Computed values

ordered MgGeAs1.5P0.5 (space group C2, monoclinic), (100) slab, outermost layer a half-occupied layer of As, subsurface MgGe; r2SCAN meta-GGA; outer atoms move out from slab middle (As) 0.12 Å